First-principles data

Within r²SCAN, CaMgSe₂ (R3̄m, #166) is found to have a highest polar longitudinal frequency of 303 cm-1. Within r2SCAN+U, Zn₂WO₄ (C2/c, #15) is found to have a highest polar longitudinal frequency of 878 cm-1. Within r²SCAN, ZnBeO₂ (I4̄2d, #122) is found to have a highest polar longitudinal frequency of 903 cm-1. Ag2CdSiSeS3 (Cm) was studied in r²SCAN, where its highest polar longitudinal frequency equals 525 cm-1. zirconium nitride fluoride (ZrNF) (P2₁/c, #14) was studied in r²SCAN, where its highest polar longitudinal frequency equals 829 cm-1. Mg₂TeS (P3m1, #156) was studied in r2SCAN and r2SCAN+rVV10, where its highest polar longitudinal frequency equals 393 cm-1. LaY₂TaO₇ (Cmcm, #63) was studied in r²SCAN, where its highest polar longitudinal frequency equals 708 cm-1. Within r2SCAN and HSE06, MgIrF₆ (R3̄, #148) is found to have a highest polar longitudinal frequency of 679 cm-1. Within r²SCAN, cuprite dicopper oxide is found to have a highest polar longitudinal frequency of 670 cm-1. distorted infinite-layer CaFeO₂ was studied in r2SCAN+U and HSE06, where its highest polar longitudinal frequency equals 666 cm-1. Rb₂Nb₆VCl₁₈ (R3̄, #148) was studied in r2SCAN+U and HSE06, where its highest polar longitudinal frequency equals 350 cm-1. Ca₂Pd(PO₄)₂ (C2/m, #12) was studied in r²SCAN, where its highest polar longitudinal frequency equals 1180 cm-1.